* C3Ti2V [Immm, orthorhombic]: DFT-r2SCAN minimum vanadium–carbon bond distance d_min 2.11 Å, minimum titanium–carbon bond distance d_min 2.13 Å
* B2MoTa2 [P4/mbm, tetragonal]: DFT-r2SCAN first-neighbor distance r(B–B) 1.88 Å, minimum tantalum–boron bond distance d_min 2.43 Å, minimum molybdenum–boron bond distance d_min 2.47 Å
* As4NiPd3Sr2 [P-4m2, tetragonal]: DFT-r2SCAN minimum nickel–arsenic bond distance d_min 2.51 Å, minimum palladium–arsenic bond distance d_min 2.51 Å, minimum strontium–nickel bond distance d_min 3.32 Å
* Pb2Mn3O8 [C2/m]: r2SCAN+U+rVV10 minimum manganese–oxygen bond distance d_min 1.88 Å, minimum lead–oxygen bond distance d_min 2.25 Å
* Cs2NpO6Pt [I4/mmm, tetragonal]: DFT-r2SCAN minimum neptunium–oxygen bond distance d_min 1.85 Å, minimum platinum–oxygen bond distance d_min 1.92 Å, minimum cesium–oxygen bond distance d_min 3.06 Å
* Al3Co2Si [Fd-3m, cubic]: DFT-r2SCAN minimum cobalt–silicon bond distance d_min 2.35 Å, minimum cobalt–aluminum bond distance d_min 2.43 Å
* Y3Pd3Cu [Imm2]: DFT-r2SCAN minimum palladium–copper bond distance d_min 2.45 Å, first-neighbor distance r(Pd–Pd) 2.74 Å, minimum yttrium–palladium bond distance d_min 2.87 Å
* Ni2O8SrV2 [I41cd, tetragonal]: r2SCAN+U minimum vanadium–oxygen bond distance d_min 1.68 Å, minimum nickel–oxygen bond distance d_min 2.01 Å, minimum strontium–oxygen bond distance d_min 2.62 Å
* Fe3Ga [Pm-3n, cubic]: DFT-r2SCAN first-neighbor distance r(Fe–Fe) 2.31 Å, minimum iron–gallium bond distance d_min 2.58 Å
* C22H18N4O6 [P-1, triclinic]: r2SCAN+rVV10 minimum hydrogen–oxygen bond distance d_min 1.03 Å, minimum hydrogen–nitrogen bond distance d_min 1.06 Å, minimum carbon–hydrogen bond distance d_min 1.08 Å, minimum carbon–oxygen bond distance d_min 1.25 Å, minimum carbon–nitrogen bond distance d_min 1.29 Å, first-neighbor distance r(C–C) 1.37 Å
* Ti6O [P-31m]: DFT-r2SCAN minimum titanium–oxygen bond distance d_min 2.09 Å
* B2Cs4O5 [Cm, monoclinic]: DFT-r2SCAN minimum boron–oxygen bond distance d_min 1.36 Å, minimum cesium–oxygen bond distance d_min 2.88 Å
* CuRh2Zn3 [Cmmm, orthorhombic]: DFT-r2SCAN minimum rhodium–zinc bond distance d_min 2.51 Å, minimum copper–zinc bond distance d_min 2.57 Å
* CaCrF6K [P-31c, trigonal]: r2SCAN+U minimum chromium–fluorine bond distance d_min 1.92 Å, minimum calcium–fluorine bond distance d_min 2.26 Å, minimum potassium–fluorine bond distance d_min 2.66 Å
* F5LiRu [C2/c, monoclinic]: DFT-r2SCAN minimum lithium–fluorine bond distance d_min 1.87 Å, minimum ruthenium–fluorine bond distance d_min 1.87 Å
* GaPdRuZn [Pmmm, orthorhombic]: DFT-r2SCAN minimum palladium–zinc bond distance d_min 2.59 Å, minimum ruthenium–gallium bond distance d_min 2.59 Å